DFT results

| Crystal | Symmetry | Theory | Result |
|---|---|---|---|
| Ti₂WCu | P4/mmm, no. 123 | DFT (PBEsol) | unit cell volume (Z = 1) 59.37 Å³ |
| Mg₅Y | P4/mmm, no. 123 | optPBE-vdW | unit cell volume 145.5 Å³; number of atoms in the cell 6 |
| KBa(N₃)₂F | I4/mcm, no. 140 | r2SCAN+rVV10 | unit cell volume 592.2 Å³; number of atoms in the cell 36 |
| silver | Fm3̄m, no. 225 | AM05 | unit cell volume (4 atoms) 67.33 Å³ |
| titanium nitride | P6₃/mmc, no. 194 | DFT (PBE) | unit cell volume 38.31 Å³; number of formula units Z 2 |
| aluminum selenide | Imm2, no. 44 | MACE-MPA-0 (machine-learned potential) | unit cell volume 256.7 Å³; number of formula units Z 2 |
| Y₂SiCrO₈ | I4̄, no. 82 | WC | unit cell volume 269.3 Å³; number of formula units Z 2 |
| LaAsS | Pnma, no. 62 | DFT (r2SCAN) | unit cell volume (Z = 4) 288.2 Å³ |